According to r2SCAN+rVV10 with HSE06 band edges, the Zr_i defect in beta-zirconium nitride bromide (remark: further charges may be stable) has an emission linewidth at 300 K for electron capture by the +4 charge state of 0.29 eV.
At the r2SCAN with spin–orbit coupling level, hexagonal Rb6HgS4 [P6_3mc] shows a spin-splitting energy ΔE (VB) of 15 meV, a VB spin-splitting coefficient α of 0.13 eV Å and a magnitude of the conduction-band spin splitting of 0.00 meV.
According to r2SCAN with spin–orbit coupling, rhombohedral Na2PtBr6 (sodium hexabromoplatinate(IV)) [R-3] has a spin-splitting energy ΔE (VB) of 0.00 meV, a VB spin-splitting coefficient α of 0.00 eV Å, a magnitude of the conduction-band spin splitting of 0.00 meV and a conduction band spin splitting parameter αc of 0.00 eV Å.
According to r2SCAN+rVV10, monoclinic Cs3ThPu2Se6 [C2/m] has a modulus of the Pu atomic spin moment with SO coupling of 4.94 μ_B and a total spin mag. moment incl. SO coupling of 10.70 μB per formula unit.